We ran r2SCAN+D3(BJ) on Pd2GeSe6 in C2/m and found that its crystallographic density D_x is 6.741 g/cm³, its mean nearest-neighbour distance is 2.510 Å, its lattice parameter along the a axis is 12.35 Å, its b lattice parameter is 3.710 Å, its lattice constant c is 8.259 Å and its β angle of the conventional unit cell is 98.59 degrees.

We ran DFT (r2SCAN) on Mg2Sn3O8 in P4_332 and found that its crystallographic density D_x is 5.36 g/cm³, its formation energy ΔE_cp relative to the most competing phases is 56 meV/atom and its cohesive energy E_c is 4.92 eV/atom.